## tetragonal Mg-Zr-Sn compound Mg2ZrSn in P4/mmm
DFT (r2SCAN) results
states at the Fermi level: 0.37 per eV per atom

## trigonal copper palladium iridium oxide CuPd2Ir3O6(01-12) surface in P-3m1
DFT (r2SCAN) results
surface energy: 1.25 J/m2

## tetragonal MgNa2SiTe4 in I-4
DFT (PBEsol) results
lowest optical phonon at the zone centre (negative if imaginary): 29.08 cm⁻¹
mean electronic relative permittivity: 6.156
long-wavelength refractive index (mean over directions): 2.481

## tetragonal AlInP2(112) [zincblende (110)]/tetragonal copper indium sulfide (110), coincidence cell 2
hybrid DFT (HSE06) results
remark: not checked against measurements
valence offset (film less substrate): -0.02 eV
conduction offset (film less substrate): 0.97 eV

## K2SrPbF8 in P2/m
r2SCAN + spin-orbit coupling results
r2SCAN gap with the coupling: 2.48 eV

## tetragonal strontium tin arsenide SrSnAs in P4/nmm
r2SCAN+rVV10 results
wavelength (dip in reflectance): 740 nm
reflectance (dip in reflectance): 38 %

## gold(001) on a bismuth oxychloride (001) substrate
r2SCAN+rVV10 with HSE06 band edges results
electron barrier: 0.305 eV

## trigonal CsSbTeO6 in P312
DFT (r2SCAN) results
distance to the next valence band: 0.06 eV

## tetragonal sodium neodymium tungsten oxide NaNdW2O8 in I-4
DFT (r2SCAN) results
shear modulus: 35 GPa
Young's modulus: 90 GPa

## monoclinic Rh2Ni2TiHf2As4 in Pm
DFT (r2SCAN) results
vibrational free energy (50 K): 31 meV/atom
vibrational free energy (100 K): 27 meV/atom
vibrational free energy (200 K): 9 meV/atom
vibrational free energy (298 K): -20 meV/atom
vibrational free energy (600 K): -153 meV/atom
vibrational free energy (1000 K): -388 meV/atom

## TaNbSi3As in Cm, on the lattice of TaNbAsP3
DFT (r2SCAN) results
density of states within about 0.2 eV of the Fermi level: 0.691 states/eV per atom

## monoclinic potassium strontium ruthenium oxide KSrRu2O8 in C2/m
hybrid DFT (HSE06) results
sizes of the largest moments within atomic spheres (Ru): 0.63 μB
sizes of the largest moments within atomic spheres (O): 0.15 μB

## amorphous silicon magnesium oxynitride (Mg/(Si+Mg) = 0.2, N/(N+O) = 0.16)
r2SCAN+rVV10 results
remark: a learned potential made the glass; this method failed its lab check; its conductivities tend to be low
Allen-Feldman thermal conductivity at 300 K: 1.02 W/(m K)
thermal diffusivity at 300 K: 0.521 mm²/s

## ZnS in P3m1
DFT (r2SCAN) results
electronic permittivity: 5.43
ionic permittivity: 3.09
refractive index: 2.33
birefringence: 0.002
reflectance below the gap: 0.159
electronic polarisability: 5.57 Å³ per formula unit
experiment: ZnS (ZnS type): electronic permittivity = 5.07; ZnS (phase not stated): refractive index = 2.37 (mean index); ZnS (wurtzite, P63mc): size of the birefringence = 0.02

## CsNpCuS3 in Cmcm, +1% uniaxial strain along [010]
hybrid DFT (HSE06) results
remark: doubtful
calculated band gap: 1.86 eV

## orthorhombic magnesium cobalt vanadium oxide Mg2CoV2O8 in Cmce
r2SCAN+U results
vibrational free energy (50 K): 76 meV/atom
vibrational free energy (100 K): 75 meV/atom
vibrational free energy (200 K): 68 meV/atom
vibrational free energy (298 K): 55 meV/atom
vibrational free energy (600 K): -21 meV/atom
vibrational free energy (1000 K): -175 meV/atom